{"compound": "hexagonal neptunium trichloride", "space_group": "P6₃/m", "method": "r²SCAN+SOC", "remark": "other calculations of this phase find no net moment", "total magnetic moment [μB/formula unit]": 3.89}
{"compound": "hexagonal strontium digallide", "space_group": "P6/mmm", "method": "r²SCAN", "total magnetic moment [μB/formula unit]": 0.00}
{"compound": "tetragonal Co₃NiHf₈", "space_group": "P4/mmm", "method": "LDA", "remark": "another spin order may be lower", "total magnetic moment [μB/formula unit]": 0.52}
{"compound": "monoclinic GaVSi₂", "space_group": "C2", "method": "r²SCAN", "total magnetic moment [μB/formula unit]": 0.00}
{"compound": "hexagonal InAgEr", "space_group": "P6̄2m", "method": "GGA-PBEsol", "remark": "another spin order may be lower", "total magnetic moment [μB/formula unit]": 2.57}
{"compound": "hexagonal Ca₃Li₃AsP₂", "space_group": "P6̄2m", "method": "r²SCAN", "total magnetic moment [μB/formula unit]": 0.00}
{"compound": "orthorhombic IrN₆F", "space_group": "Pnma", "method": "r²SCAN+rVV10", "total magnetic moment [μB/formula unit]": 0.00}
{"compound": "monoclinic UEuI₆", "space_group": "C2/c", "method": "r²SCAN+rVV10", "total magnetic moment [μB/formula unit]": 9.00}
{"compound": "orthorhombic AuYBaTeSe₂", "space_group": "Cmcm", "method": "r²SCAN+rVV10", "total magnetic moment [μB/formula unit]": 0.00}
{"compound": "triclinic Ti₁₁BaO₂₀", "space_group": "P1̄", "method": "r²SCAN+U", "total magnetic moment [μB/formula unit]": 0.00}
{"compound": "orthorhombic SnCs₂P₂", "space_group": "Ibam", "method": "r²SCAN+rVV10", "total magnetic moment [μB/formula unit]": 0.00}
{"compound": "tetragonal Ag₂Cu₄MoTi", "space_group": "P4̄m2", "method": "GGA-PBEsol", "remark": "another spin order may be lower", "total magnetic moment [μB/formula unit]": 3.70}
{"compound": "LiLuF4", "space_group": "Pbcn", "method": "r²SCAN", "total magnetic moment [μB/formula unit]": 0.00}
{"compound": "KCuMnCl6", "space_group": "P312", "method": "GGA-PBEsol", "remark": "another spin order may be lower", "total magnetic moment [μB/formula unit]": 3.00}
{"compound": "CuSn3As4", "space_group": "P-43m", "method": "r²SCAN+rVV10", "total magnetic moment [μB/formula unit]": 0.00}
{"compound": "hexagonal LuAP", "space_group": "P6₃/mmc", "method": "r²SCAN", "total magnetic moment [μB/formula unit]": 0.00}